{"formula": "cubic CdS", "sg": "F-43m", "case": "+1.2% uniaxial strain along [111]", "measured": "unstrained CdS (zincblende, F-43m): band gap 2.4 eV (300 K, direct)", "xc": "PBE+D4", "computed band gap [eV]": 1.07}